{"compound": "CoNiZn2", "space_group": "P4/mmm", "method": "DFT (r2SCAN)", "formation energy [eV/atom]": -0.1}
{"compound": "NiCu5Be7", "space_group": "R3m", "method": "DFT (r2SCAN)", "formation energy [eV/atom]": -0.1}
{"compound": "TaWMoRu", "space_group": "F-43m", "method": "DFT-LDA", "formation energy [eV/atom]": -0.1}
{"compound": "Mg4Rh7Sb6", "space_group": "Im-3m", "method": "DFT (r2SCAN)", "formation energy [eV/atom]": -0.6}